DFT-PBEsol predicts that zinc-blende SeZn (space group F-43m) has a cell volume (Z = 4) of 178.3 Å³.